Computed values

AgScGeSe3 in R3m, (01-18) surface by DFT-r2SCAN => surface energy σ 0.32 J/m^2
MgHg2CdS4 in I-42m by r2SCAN+rVV10 => B/G 4.05, longitudinal sound velocity 3.82 km s⁻¹, transverse sound velocity 1.65 km s⁻¹, average sound velocity 1.86 km s⁻¹, θ_Debye 190 K, minimum lattice thermal conductivity 0.47 W m⁻¹ K⁻¹
ZrW7 in Im-3m by PBEsol+DMFT at 600 K with a fixed double counting, paramagnetic => Eg (DMFT, paramagnetic) 0.0 eV, DMFT mass enhancement 1.06, linear specific-heat coefficient γ (DMFT, per f.u.) 7.9 mJ/(mol K²), instantaneous local moment (DFT+DMFT) 1.711 μB, long-lived local magnetic moment (DMFT) 0.05 μB
Th3P4 in I-43d by DFT-r2SCAN => one-dimensional rms displacement of Th atoms at 0 K 0.029 Å, one-dimensional rms displacement of P atoms at 0 K 0.049 Å
HgAs2O6 in P-31m by r2SCAN + SOC => VB spin splitting 0.00 meV, k-linear spin-splitting coefficient of the valence band 0.00 eV Å, SOC-induced conduction-band spin splitting 0.00 meV, spin-splitting coefficient α for conduction electrons 0.00 eV Å
MgHgSn2As4 in I-4, Li at the Mg position, in the growth that favours it most by r2SCAN+rVV10 with HSE06 band edges => formation energy ΔEf with the Fermi level at the center of the bandgap 0.59 eV
InN(11-20) (P63mc)/Ga2AsP(100) (P-4m2) [zincblende (110)] by r2SCAN+rVV10 with HSE06 band edges => valence band step from Ga2AsP to InN -0.87 eV, conduction band step from Ga2AsP to InN -1.95 eV
V3GaN in Cmcm by DFT-r2SCAN => RMS atomic displacement (V, a axis, 298 K) 0.059 Å, V rms displacement from equilibrium along b, ⟨u_b²⟩^(1/2), at 298 K 0.078 Å, rms thermal displacement of V atoms parallel to c at 298 K 0.067 Å, RMS atomic displacement (Ga, a axis, 298 K) 0.082 Å, Ga rms displacement from equilibrium along b, ⟨u_b²⟩^(1/2), at 298 K 0.064 Å, rms thermal displacement of Ga atoms parallel to c at 298 K 0.065 Å
amorphous HfO2, F on O's site by DFT-HSE06 (remark: this method missed its lab check; a learned potential made the glass; only 2 of 6 sites gave a value) => σ of the vertical level E − EV over sites, q = 0 → +1 0.36 eV
CeMn3Cr4O12 in Im-3 by r2SCAN+U => total magnetic moment per atom 1.15 Bohr magnetons per atom
SrPuO3 in Pnma by r2SCAN shifted to the HSE06 gap => n (E ∥ a, λ = 589 nm) 2.23, refractive index along the b axis at 589 nm 2.17, refractive index nc at 589 nm 2.19
Y4Pd3Ag in Pmm2 by DFT-r2SCAN => B0 83 GPa